Computed values

Q: What does r2SCAN meta-GGA give for the magnesium cobalt silicide MgCo$_6$Si$_6$ (P6/mmm, hexagonal)?
A: The dissimilarity of the filled cobalt d states to those of palladium is 0.30 eV.